DFT results

Calculations on C₁₄H₁₅O₂₂S₄Sc₃ in P1̄ with r²SCAN+rVV10 yield an electron affinity (EA) of a single layer of 4.23 eV, a vertical distance between the top and bottom atoms of a layer of 8.50 angstrom, an interlayer d-spacing of the bulk of 6.98 angstrom and a shortest interlayer contact of 1.69 angstrom.